Task: estimate the Slack's formula on r2SCAN+rVV10's elastic constants result for Mo2AsTe4 (P-3m1, no. 164).
Answer: lattice thermal conductivity estimated with the Slack equation at room temperature 3.3 W/(m·K)